According to r²SCAN+rVV10, TlAgI2 (I4/mcm) has a heat capacity at 50 K and constant volume of 75.6 J/(mol K), a heat capacity at 100 K and constant volume of 92.0 J/(mol K), a heat capacity at 200 K and constant volume of 97.6 J/(mol K), a heat capacity at 298 K and constant volume of 98.8 J/(mol K), a heat capacity at 600 K and constant volume of 99.6 J/(mol K) and a heat capacity at 1000 K and constant volume of 99.6 J/(mol K).
According to r²SCAN, SrCu2F8 (I-4) has a heat capacity at 50 K and constant volume of 63 J/(mol K), a heat capacity at 100 K and constant volume of 123 J/(mol K), a heat capacity at 200 K and constant volume of 191 J/(mol K), a heat capacity at 298 K and constant volume of 226 J/(mol K), a heat capacity at 600 K and constant volume of 260 J/(mol K) and a heat capacity at 1000 K and constant volume of 268 J/(mol K).
According to r²SCAN, thermessaite (K2Al(SO4)F3) has a heat capacity at 50 K and constant volume of 46 J/(mol K), a heat capacity at 100 K and constant volume of 100 J/(mol K), a heat capacity at 200 K and constant volume of 164 J/(mol K), a heat capacity at 298 K and constant volume of 200 J/(mol K), a heat capacity at 600 K and constant volume of 246 J/(mol K) and a heat capacity at 1000 K and constant volume of 263 J/(mol K).
At the r²SCAN level, tetragonal BaO2 (I4/mmm) shows a heat capacity at 50 K and constant volume of 18.3 J/(mol K), a heat capacity at 100 K and constant volume of 41.7 J/(mol K), a heat capacity at 200 K and constant volume of 58.8 J/(mol K), a heat capacity at 298 K and constant volume of 64.5 J/(mol K), a heat capacity at 600 K and constant volume of 71.1 J/(mol K) and a heat capacity at 1000 K and constant volume of 73.5 J/(mol K). As measured, it has a heat capacity of 16.1 cal/(mol K) (298.15 K).